r2SCAN gives Sc12Ni6Te (Im-3) an energy above hull of 25 meV/atom, a cohesive energy of 4.57 eV/atom, a states at Fermi level of 0.74 per eV per atom, an unenhanced Sommerfeld coefficient of 33.1 mJ/(mol K²), a density of 4.59 g/cm³ and a formation energy with spin-orbit coupling of -0.437 eV/atom.
r2SCAN gives monoclinic Bi2(SO4)3 (C2/c, No. 15) a vibrational entropy (50 K) of 44 J/(mol K), a vibrational entropy (100 K) of 121 J/(mol K), a vibrational entropy (200 K) of 250 J/(mol K), a vibrational entropy (298 K) of 350 J/(mol K), a vibrational entropy (600 K) of 578 J/(mol K) and a vibrational entropy (1000 K) of 774 J/(mol K).
r2SCAN predicts that orthorhombic PrCo2Al8 (Pbam, No. 55) has an energy above hull of 0.0 meV/atom, a states at Fermi level of 0.36 per eV per atom, an unenhanced Sommerfeld coefficient of 9.3 mJ/(mol K²) and a density of 4.45 g/cm³.
r2SCAN gives rhombohedral BaPd2Ge (R-3m, No. 166) an energy above hull of 55 meV/atom, a cohesive energy of 4.21 eV/atom, a states at Fermi level of 0.57 per eV per atom, an unenhanced Sommerfeld coefficient of 5.36 mJ/(mol K²) and a density of 7.47 g/cm³.
PBEsol+DMFT gives hexagonal ordered TiTe0.5Se0.5 (P-6m2, No. 187) (using the Zr2TeSe cell parameters) an electronic heat capacity coefficient γ of 4.372 mJ/(mol K²).
r2SCAN gives tetragonal Ti3Zn2In (P4/mmm, No. 123) an energy above hull of 16 meV/atom, a cohesive energy of 3.49 eV/atom, a states at Fermi level of 0.40 per eV per atom, an unenhanced Sommerfeld coefficient of 5.70 mJ/(mol K²) and a density of 6.46 g/cm³.
PBEsol+DMFT predicts that cubic Mo6AlGe (Pm-3, No. 200) has an electronic heat capacity coefficient γ of 10.848 mJ/(mol K²).
r2SCAN+rVV10 gives AuAsSe (Cm) an isochoric heat capacity (50 K) of 29.4 J/(mol K), an isochoric heat capacity (100 K) of 53.1 J/(mol K), an isochoric heat capacity (200 K) of 67.8 J/(mol K), an isochoric heat capacity (298 K) of 71.4 J/(mol K), an isochoric heat capacity (600 K) of 74.1 J/(mol K) and an isochoric heat capacity (1000 K) of 74.4 J/(mol K).
r2SCAN gives orthorhombic CuAu8Sn2 (Immm, No. 71) an energy above hull of 41 meV/atom, a cohesive energy of 3.45 eV/atom, a states at Fermi level of 0.30 per eV per atom, an unenhanced Sommerfeld coefficient of 7.9 mJ/(mol K²), a density of 14.96 g/cm³ and a formation energy with spin-orbit coupling of -0.018 eV/atom.
r2SCAN gives orthorhombic MgIn2Sn (Cmmm, No. 65) a cohesive energy of 2.45 eV/atom, a states at Fermi level of 0.39 per eV per atom, an unenhanced Sommerfeld coefficient of 3.72 mJ/(mol K²), a density of 6.21 g/cm³ and a formation energy with spin-orbit coupling of -0.008 eV/atom.
r2SCAN+rVV10 predicts that glassy SiO2-B2O3-TiO2 (molar ratio 69.5:19.8:10.8) (remark: a learned potential made the glass) has a vibrational entropy at 300 K of 1.72 k_B per atom and a zero-point energy of 110 meV/atom.
r2SCAN+rVV10 gives tetragonal AuGaSe2 (P4_2/m, No. 84) a vibrational entropy (50 K) of 36.4 J/(mol K), a vibrational entropy (100 K) of 75.2 J/(mol K), a vibrational entropy (200 K) of 131.2 J/(mol K), a vibrational entropy (298 K) of 168.0 J/(mol K), a vibrational entropy (600 K) of 236.0 J/(mol K) and a vibrational entropy (1000 K) of 286.8 J/(mol K).
PBEsol+DMFT gives rhombohedral YZrCo3Al (R3m, No. 160) an electronic heat capacity coefficient γ of 16.122 mJ/(mol K²).
r2SCAN predicts that La2Rh3PdP4 (P-4m2) has an energy above hull of 21 meV/atom, a cohesive energy of 5.38 eV/atom, a states at Fermi level of 0.48 per eV per atom, an unenhanced Sommerfeld coefficient of 11.3 mJ/(mol K²) and a density of 7.87 g/cm³.
PBEsol+DMFT predicts that tetragonal CaFeIrGe2 (I-4m2, No. 119) ((100) in-plane biaxial strain of +0.75%) has an electronic heat capacity coefficient γ of 27.405 mJ/(mol K²).
r2SCAN gives cubic Sc2PdZn (Fm-3m, No. 225) an energy above hull of 17 meV/atom, a cohesive energy of 4.05 eV/atom, a states at Fermi level of 0.56 per eV per atom, an unenhanced Sommerfeld coefficient of 5.24 mJ/(mol K²) and a density of 5.98 g/cm³.